DFT results

r2SCAN+rVV10 shifted to the HSE06 gap predicts that CsGeTaS5 (space group No. 2) has a real part of the refractive index at 589 nm with the electric field 40° off the b axis of 2.62, a real part of the refractive index at 589 nm with the electric field 52° off the b axis of 2.84 and a n(589 nm) at 14° from the a axis of 3.67.

r2SCAN + SOC predicts that Y2CoNi3P4 (space group P-4m2) has an orbital moment per Co atom (M ∥ c) of 0.048 μB.

r2SCAN + SOC gives the Fe-Co-Al compound Fe4CoAl (space group No. 123) a magneto-crystalline anisotropy energy density K_MCA of -1.30 MJ/m³, a magnetocrystalline energy of -0.12 meV per magnetic atom and a spin magnetisation of 1.97 T.

DFT-r2SCAN gives the (010) surface of Ag2Mo2O7 (space group P-1) (ending in O over O and Ag) a displacement of surface oxygen atoms away from the middle of the slab of 0.10 Å.

DFT-r2SCAN predicts that Pd8Ga2Se (space group C2/m) has a stiffness coefficient c44 of 45.0 GPa, a stiffness coefficient c55 of 27.9 GPa, a stiffness coefficient c66 of 37.5 GPa, a stiffness coefficient c15 of -13.8 GPa, a stiffness coefficient c25 of 7.5 GPa and a stiffness coefficient c35 of 5.7 GPa.

DFT-r2SCAN gives the La-Mg-Sn compound LaMgSn6 (space group No. 123) a bulk modulus K of 56 GPa.

r2SCAN+rVV10 gives Pnnm PtGe2(010)/Pna21 BeSiN2(100) (remark: this method failed a lab check: work of separation) an ideal work of separation of 2.08 J/m2.

DFT-r2SCAN gives a (010)-oriented surface of Ta-Co compound TaCo (space group No. 63) (film thickness 12.4 Å) a work function of 3.89 eV.

DFT-r2SCAN gives the Ti-Rh-Pd compound Ti4RhPd3 (space group No. 123) an absorptive part of the interband relative permittivity at 3 eV of 14 and an absorptive part of the interband relative permittivity at 5 eV of 11.

GAM gives AgIn3Sb2Te2 (space group No. 115) ((001) biaxial strain, ε∥ = +3%, ε⊥ = 0) a lowest zone-centre optic mode frequency (negative when imaginary) of 30.03 1/cm.

DFT-r2SCAN predicts that InAlP2 (space group P-4m2) has a shear modulus of 41.8 GPa, a Young's modulus of 107 GPa, a Poisson's coefficient ν of 0.28, a ρ of 3.68 g/cm³, an inverse volume compressibility of 79.1 GPa and a universal anisotropy index A^U of 0.55.

r2SCAN with HSE06 band edges predicts that a substitutional chlorine impurity at the sulfur site (ClS) in Ag10Si3S11 (space group No. 2) (2i site, fractional coordinates 0.47, 0.5, 0.16, growth regime where this defect forms most readily) has a formation energy in the +1 charge state with the Fermi level at the valence band maximum of -0.12 eV and a formation energy in the -1 charge state with the Fermi level at the valence band maximum of 3.23 eV.

DFT-r2SCAN gives Zn substituting for Ga in Mg4RhGa (space group I4/mcm) (1 in 4) an average DOS within approximately ±0.4 eV of the Fermi level of 0.366 states/eV per atom.

DFT-r2SCAN gives the barium tin oxide Ba2Sn3O8 (space group No. 12) (600 K) a lattice contribution to the thermal conductivity parallel to a of 2.6 W/mK, a κL along b of 3.3 W/mK and a c-axis lattice thermal conductivity of 4.0 W/mK.

PET-MAD-S 1.6 (machine-learned potential) gives the La-Ag-Pb compound LaAg2Pb2 (space group No. 139) a volume of 26.2 A^3/atom.

DFT-r2SCAN predicts that the potassium indium antimonide K2InSb (space group No. 63) has a net spin moment of 0.00 μB per atom.